DFT results

Crystal	Space group	Functional	Result
HgZnI4	Pban	r2SCAN meta-GGA	density-of-states mass of the electrons 0.26 mₑ; electron mass in the lightest direction 0.23 mₑ; electron mass in the heaviest direction 0.35 mₑ; electrons' distance to the next band at their edge 0.66 eV; density-of-states mass of the holes 2.36 mₑ; hole mass in the lightest direction 1.00 mₑ
SeS2	P-3m1	r2SCAN+D4	density-of-states mass of the electrons 0.20 mₑ; electrons' least distance to the next band, among the states near their edge 0.62 eV; electron mass in the lightest direction 0.13 mₑ; electron mass in the heaviest direction 0.62 mₑ; electrons' distance to the next band at their edge 0.72 eV; density-of-states mass of the holes 4.57 mₑ
Tl4SeCl2	Cc	r2SCAN+rVV10	density-of-states mass of the electrons 0.56 mₑ; electron mass in the lightest direction 0.30 mₑ; electron mass in the heaviest direction 0.37 mₑ; electrons' distance to the next band at their edge 0.95 eV; density-of-states mass of the holes 2.34 mₑ; hole mass in the lightest direction 0.29 mₑ
wolframite-type GaTaO4	-	r2SCAN meta-GGA	density-of-states mass of the electrons 1.67 mₑ; electron mass in the lightest direction 0.63 mₑ; electron mass in the heaviest direction 1.68 mₑ; electrons' distance to the next band at their edge 0.38 eV; density-of-states mass of the holes 7.37 mₑ; hole mass in the lightest direction 1.85 mₑ